crystal  space group  theory  result  lab value
Ca2Ni4GaSn3  P-4m2  r2SCAN meta-GGA  E_above_hull 58 meV per atom; cohesive energy Ec 3.94 eV per atom; total density of states (TDOS) at EF 0.57 per eV per atom; Sommerfeld constant without mass enhancement 13.4 mJ/(mol K²); density 6.51 g/cm^3; formation enthalpy with spin-orbit coupling -0.401 eV per atom  -
Ca2Rh4PdAs3  P-4m2  r2SCAN meta-GGA  E_above_hull 90 meV per atom; cohesive energy Ec 4.62 eV per atom; total density of states (TDOS) at EF 0.68 per eV per atom; Sommerfeld constant without mass enhancement 16.1 mJ/(mol K²); density 7.68 g/cm^3  -
Mg17AgZn11  Cm  r2SCAN meta-GGA  E_above_hull 34 meV per atom; cohesive energy Ec 1.74 eV per atom; total density of states (TDOS) at EF 0.31 per eV per atom; Sommerfeld constant without mass enhancement 21.5 mJ/(mol K²); density 3.89 g/cm^3  -
Y2Ag3In  Fmmm  r2SCAN meta-GGA  E_above_hull 58 meV per atom; cohesive energy Ec 3.56 eV per atom; total density of states (TDOS) at EF 0.61 per eV per atom; Sommerfeld constant without mass enhancement 8.58 mJ/(mol K²); density 7.54 g/cm^3  -
K8BaSe6  I-42m  r2SCAN+rVV10  E_above_hull 27 meV per atom; cohesive energy Ec 3.09 eV per atom; total density of states (TDOS) at EF 0.24 per eV per atom; Sommerfeld constant without mass enhancement 8.7 mJ/(mol K²); density 3.27 g/cm^3  -
LaPdAl5  P4/mmm  r2SCAN meta-GGA  E_above_hull 122 meV per atom; cohesive energy Ec 4.19 eV per atom; total density of states (TDOS) at EF 0.35 per eV per atom; Sommerfeld constant without mass enhancement 5.81 mJ/(mol K²); density 4.61 g/cm^3  -
BaRh2BiSb  P21/m  r2SCAN meta-GGA  E_above_hull 26 meV per atom; cohesive energy Ec 4.21 eV per atom; total density of states (TDOS) at EF 0.59 per eV per atom; Sommerfeld constant without mass enhancement 7.00 mJ/(mol K²); density 9.28 g/cm^3; formation enthalpy with spin-orbit coupling -0.636 eV per atom  -
Sc3TiSn2N2  P3m1  r2SCAN meta-GGA  E_above_hull 47 meV per atom; cohesive energy Ec 5.44 eV per atom; total density of states (TDOS) at EF 0.36 per eV per atom; Sommerfeld constant without mass enhancement 6.80 mJ/(mol K²); density 5.74 g/cm^3; formation enthalpy with spin-orbit coupling -1.334 eV per atom  -
Li4MnAlO6  C2  r2SCAN+U  E_above_hull 60 meV per atom; total density of states (TDOS) at EF 0.39 per eV per atom; Sommerfeld constant without mass enhancement 11.2 mJ/(mol K²); density 3.50 g/cm^3  -
ScMnAl5  P4/mmm  r2SCAN meta-GGA  E_above_hull 64 meV per atom; cohesive energy Ec 3.93 eV per atom; total density of states (TDOS) at EF 0.41 per eV per atom; Sommerfeld constant without mass enhancement 6.72 mJ/(mol K²); density 3.29 g/cm^3  -
La3Mg3IrPd2  P-62m  r2SCAN meta-GGA  E_above_hull 19 meV per atom; cohesive energy Ec 4.23 eV per atom; total density of states (TDOS) at EF 0.68 per eV per atom; Sommerfeld constant without mass enhancement 14.40 mJ/(mol K²); density 6.98 g/cm^3; formation enthalpy with spin-orbit coupling -0.639 eV per atom  -
CsRb3Zn2F9  P-3m1  r2SCAN meta-GGA  E_above_hull 40 meV per atom; cohesive energy Ec 3.57 eV per atom; total density of states (TDOS) at EF 0.29 per eV per atom; Sommerfeld constant without mass enhancement 10.2 mJ/(mol K²); density 4.23 g/cm^3  -
La4PS3  Pm-3m  r2SCAN+rVV10  E_above_hull 0.0 meV per atom; cohesive energy Ec 6.05 eV per atom; total density of states (TDOS) at EF 0.45 per eV per atom; Sommerfeld constant without mass enhancement 8.56 mJ/(mol K²); density 5.49 g/cm^3  -
CePu3Br8  C2/m  r2SCAN+rVV10  E_above_hull 65 meV per atom; cohesive energy Ec 4.08 eV per atom; total density of states (TDOS) at EF 0.23 per eV per atom; Sommerfeld constant without mass enhancement 6.6 mJ/(mol K²); density 6.36 g/cm^3; formation enthalpy with spin-orbit coupling -1.738 eV per atom  -
CaMgIn6  P-6m2  r2SCAN meta-GGA  E_above_hull 62 meV per atom; cohesive energy Ec 2.48 eV per atom; total density of states (TDOS) at EF 0.45 per eV per atom; Sommerfeld constant without mass enhancement 8.56 mJ/(mol K²); density 6.20 g/cm^3  -
TmAl  Pbcm  r2SCAN meta-GGA  E_above_hull 0.0 meV per atom; total density of states (TDOS) at EF 0.63 per eV per atom; Sommerfeld constant without mass enhancement 2.98 mJ/(mol K²); density 7.28 g/cm^3  TmAl (phase not stated): density 7.215 g/cm³ (X-ray density)